Calculated properties

CH3Cl3Sn (space group Pnma), at 4 GPa / r²SCAN+D3(BJ) / longest distance from C to its first shell of neighbours: 1.082 Å / change in volume: -20.55 %